Simulation summary

crystal, space group, theory, result
Zn2CaO3, P63mc, PBEsol, conventional cell volume (12 atoms) 161.4 Å³; volume per atom 13.45 Å³
FeCu, I41/amd, MACE-MPA-0 (machine-learned potential), cell volume V (8 atoms) 95.48 Å³
GaPbLi2, P4/mmm, SCAN, unit-cell volume 74.00 Å³; number of atoms in the cell 4
InSc2N3, I4/mmm, LDA, unit cell volume (12 atoms) 137.0 Å³
Zn2SSe, P-4m2, TM, unit-cell volume (8 atoms) 166.1 Å³
In2CuAg5, Pmm2, PBE, volume of the unit cell 146.0 Å³; number of atoms in the cell 8; volume per atom 18.26 Å³
Ti6AlAs2, P-62m, r²SCAN, conventional cell volume 147.0 Å³; number of formula units Z 1
TaNbSi2, R-3m, MACE-MPA-0 (machine-learned potential), volume of the conventional unit cell (hexagonal axes) 197.5 Å³; number of formula units Z 3
GaIn3O6, R3, PBEsol, "conventional cell volume (hexagonal axes, 30 atoms) 357.5 Å³"
V5Ru2, C2/m, r²SCAN, volume of the conventional unit cell 184.4 Å³; number of formula units Z 2; volume per atom 13.17 Å³
Ni2ZrSc3, Pmc21, r²SCAN, volume of the conventional unit cell (Z = 2) 223.4 Å³
ZnHg2BeTe4, Pmm2, HSE06, conventional cell volume 240.9 Å³; number of formula units Z 1